DFT results

| formula | space group | case | method | remark | min. optical phonon freq. at Γ (imag. as negative) [cm⁻¹] |
|---|---|---|---|---|---|
| tin(IV) oxide (SnO2) | Pbca | +0.5% biaxial strain in the (001) plane | CAM-B3LYP | doubtful: this method may have relaxed the cell to another structure than the given one | 75.93 |
| Ge4SeTe3 | Cmmm | - | HSE | - | -120.3 |
| Pb2HgSn3Se6 | C2/m | -3% uniaxial strain along [010], other dimensions held | PET-MAD-S 1.6 (machine-learned potential) | - | 10.47 |
| In5Ga2Sb3As4 | R3m | - | PET-OMAD-S (machine-learned potential) | - | 22.25 |
| Rh4Ni | I4/m | - | HSE03 | - | 142.5 |
| ordered Zr0.5Ti1.5Mo3Cr | R3m | on the lattice of Hf3ZrMo6Cr2 | r²SCAN | - | 103.1 |
| LaGa2Ge2 | P-3m1 | - | HSE | - | 74.91 |
| K3Cu3P2 | R-3m | at 4 GPa | HSE | - | 100.6 |
| cesium bisulfide (CsHS) | P21/m | - | HSE | - | 26.32 |
| ScPdCuZn | F-43m | - | HSE | - | 99.31 |
| silver gallium ditelluride (AgGaTe2) | I-42d | +3.6% shear strain between [100] and [001] | HSE | - | 33.08 |
| NaPH2 | Imm2 | - | PET-MAD-S 1.6 (machine-learned potential) | - | 117.5 |